First-principles data

With r2SCAN meta-GGA, we obtain for Pt₆HfMg₅ (Cmmm) a cohesive energy of 5.05 eV atom⁻¹, a total density of states (TDOS) at EF of 0.23 per eV per atom, a bare linear specific-heat coefficient γb of 6.5 mJ/(mol K²), a theoretical density of 12.74 g/cm³ and an energy of formation including the spin-orbit interaction of -0.933 eV atom⁻¹.

Calculations on AlMo₂Si₃ (P4mm) with r2SCAN meta-GGA yield an E_hull of 38 meV atom⁻¹, a cohesive energy of 5.22 eV atom⁻¹, a total density of states (TDOS) at EF of 0.43 per eV per atom, a bare linear specific-heat coefficient γb of 6.06 mJ/(mol K²) and a theoretical density of 6.08 g/cm³.

With PBEsol+DMFT, we obtain for a (112̄0)-oriented surface of RuWB₄ (P6̄m2) (thickness t = 7.3 Å) an electronic specific heat coefficient of 8.610 mJ/(mol K²).

Calculations on MoNb₃N₂ (P3m1) with PBEsol+DMFT yield an electronic specific heat coefficient of 9.450 mJ/(mol K²).

Calculations on ZnAgIrLa₂ (P2₁/m) with r2SCAN meta-GGA yield an E_hull of 35 meV atom⁻¹, a cohesive energy of 4.39 eV atom⁻¹, a total density of states (TDOS) at EF of 0.59 per eV per atom, a bare linear specific-heat coefficient γb of 7.00 mJ/(mol K²), a theoretical density of 8.63 g/cm³ and an energy of formation including the spin-orbit interaction of -0.510 eV atom⁻¹.

With r2SCAN meta-GGA, we obtain for Zn₂Mg₃Sr₄ (C2/m) an E_hull of 50 meV atom⁻¹, a cohesive energy of 1.79 eV atom⁻¹, a total density of states (TDOS) at EF of 0.71 per eV per atom, a bare linear specific-heat coefficient γb of 15.12 mJ/(mol K²) and a theoretical density of 3.06 g/cm³.

With r2SCAN meta-GGA, we obtain for Ca₃Sr₈ (C2/m) an E_hull of 24 meV atom⁻¹, a cohesive energy of 1.86 eV atom⁻¹, a total density of states (TDOS) at EF of 0.90 per eV per atom, a bare linear specific-heat coefficient γb of 23.2 mJ/(mol K²) and a theoretical density of 2.35 g/cm³.

Calculations on Ru₂LaSrGe₂ (P4mm) with PBEsol+DMFT yield an electronic specific heat coefficient of 12.498 mJ/(mol K²).

With r2SCAN meta-GGA, we obtain for Sc2SSe2 (Immm) a min. optical phonon freq. at Γ (imag. as negative) of 107.8 cm⁻¹, a linear CTE α_avg (300 K) of 10.99 10⁻⁶/K, a macroscopic Grüneisen parameter at 300 K of 1.067, a constant-pressure heat capacity at 300 K of 117.35 J/(mol K) and an absolute entropy at 298.15 K of 157.85 J/(mol K).

Calculations on V7P4 (C2/m) with r2SCAN meta-GGA yield an E_hull of 0.0 meV atom⁻¹, a cohesive energy of 5.11 eV atom⁻¹, a total density of states (TDOS) at EF of 0.72 per eV per atom, a bare linear specific-heat coefficient γb of 18.6 mJ/(mol K²) and a theoretical density of 5.74 g/cm³.

With r2SCAN+rVV10, we obtain for amorphous Hf₀.₆₃Al₀.₃₇O₁.₈₁₅ (remark: a learned potential made the glass) a phonon entropy at 300 K of 2.15 k_B per atom and a vibrational zero-point energy of 75.2 meV atom⁻¹.

Calculations on Mg2ZnP2 (P3m1) with r2SCAN meta-GGA yield a 50 K vibrational entropy of 10.5 J/(mol K), a 100 K vibrational entropy of 40.5 J/(mol K), a 200 K vibrational entropy of 98.0 J/(mol K), a 298 K vibrational entropy of 141.0 J/(mol K), a 600 K vibrational entropy of 223.5 J/(mol K) and a 1000 K vibrational entropy of 286.0 J/(mol K).

Calculations on Mo (Im3̄m) with PBEsol+DMFT yield an electronic specific heat coefficient of 1.503 mJ/(mol K²). In the lab, it shows a Sommerfeld coefficient of 1.83 mJ/(mol K²) (natural isotopic composition).

Calculations on a (100)-oriented surface of AlCoGe (P4/nmm) (thickness t = 7.8 Å) with PBEsol+DMFT yield an electronic specific heat coefficient of 6.735 mJ/(mol K²).

With r2SCAN+rVV10, we obtain for Ta₂CuSe₅ (Cmcm) an E_hull of 55 meV atom⁻¹, a cohesive energy of 5.03 eV atom⁻¹, a total density of states (TDOS) at EF of 0.47 per eV per atom, a bare linear specific-heat coefficient γb of 8.88 mJ/(mol K²), a theoretical density of 7.55 g/cm³ and an energy of formation including the spin-orbit interaction of -0.737 eV atom⁻¹.

Calculations on Al₃Pd₁₂Zr (P4/mmm) with r2SCAN meta-GGA yield an E_hull of 32 meV atom⁻¹, a cohesive energy of 4.78 eV atom⁻¹, a total density of states (TDOS) at EF of 0.62 per eV per atom, a bare linear specific-heat coefficient γb of 23.4 mJ/(mol K²) and a theoretical density of 10.1 g/cm³.

With r2SCAN meta-GGA, we obtain for CaO3 (Aea2) a CV at 50 K of 12.0 J/(mol K), a CV at 100 K of 34.8 J/(mol K), a CV at 200 K of 62.4 J/(mol K), a CV at 298 K of 76.0 J/(mol K), a CV at 600 K of 91.6 J/(mol K) and a CV at 1000 K of 96.4 J/(mol K).

With r2SCAN meta-GGA, we obtain for Rh7In (Fm-3m) an E_hull of 30 meV atom⁻¹, a cohesive energy of 5.16 eV atom⁻¹, a total density of states (TDOS) at EF of 0.92 per eV per atom, a bare linear specific-heat coefficient γb of 17.44 mJ/(mol K²) and a theoretical density of 12.08 g/cm³.

Calculations on Ruddlesden–Popper Sn₂Ba₃O₇ with r2SCAN meta-GGA yield a CV at 50 K of 56 J/(mol K), a CV at 100 K of 133 J/(mol K), a CV at 200 K of 216 J/(mol K), a CV at 298 K of 251 J/(mol K), a CV at 600 K of 284 J/(mol K) and a CV at 1000 K of 294 J/(mol K).

Calculations on Pt₂MgBaSi₂ (P3̄m1) with r2SCAN meta-GGA yield an E_hull of 53 meV atom⁻¹, a cohesive energy of 4.95 eV atom⁻¹, a total density of states (TDOS) at EF of 0.41 per eV per atom, a bare linear specific-heat coefficient γb of 5.82 mJ/(mol K²), a theoretical density of 8.22 g/cm³ and an energy of formation including the spin-orbit interaction of -0.856 eV atom⁻¹.

With r2SCAN meta-GGA, we obtain for CuMgBaGe₂ (I4̄m2) an E_hull of 55 meV atom⁻¹, a cohesive energy of 3.50 eV atom⁻¹, a total density of states (TDOS) at EF of 0.28 per eV per atom, a bare linear specific-heat coefficient γb of 3.30 mJ/(mol K²) and a theoretical density of 5.55 g/cm³.

Calculations on NbTa₃S₈ (R3̄m) with r2SCAN+rVV10 yield an E_hull of 31 meV atom⁻¹, a cohesive energy of 5.88 eV atom⁻¹, a total density of states (TDOS) at EF of 0.50 per eV per atom, a bare linear specific-heat coefficient γb of 14.2 mJ/(mol K²), a theoretical density of 6.19 g/cm³ and an energy of formation including the spin-orbit interaction of -1.178 eV atom⁻¹.

With r2SCAN+rVV10, quasi-harmonic to first order, at constant pressure, with the electrons' part, if any, we obtain for rhombohedral GeTe a r2SCAN isobaric heat capacity at 300 K of 49.4 J/(mol K). In the lab, it shows a heat capacity of 51.88 J/(mol K) (298 K).

Calculations on InAuZr₆ (P4/mmm) with r2SCAN meta-GGA yield an E_hull of 55 meV atom⁻¹, a cohesive energy of 5.28 eV atom⁻¹, a total density of states (TDOS) at EF of 0.88 per eV per atom, a bare linear specific-heat coefficient γb of 16.56 mJ/(mol K²), a theoretical density of 8.27 g/cm³ and an energy of formation including the spin-orbit interaction of -0.295 eV atom⁻¹.